Simulation summary

## Rb2La2PaSe6 (#12)
r2SCAN+rVV10 results
Pa magnetic moment: 0.96 μB

## FeVO3 (R32)
r2SCAN+U results
remark: the magnetic order is undecided
total magnetic moment per atom: 0.60 Bohr magnetons per atom
experiment: FeVO3 (phase not stated): saturation moment per atom = 0.03 μB (4.2 K, at 11 kG, weak net moment, vibrating coil magnetometer)

## famatinite-type In3GaAs4, +3% uniaxial strain along [001]
GGA-PBEsol results
strain energy Es: 4.060 meV atom⁻¹
stress along the uniaxial loading direction (positive for tension): 1.693 GPa

## LiNbO3-type ZnSnO3, Zn 2p3/2 photoelectron line
HSE results
core-electron binding energy (CEBE) measured from the VB top: 1016.10 eV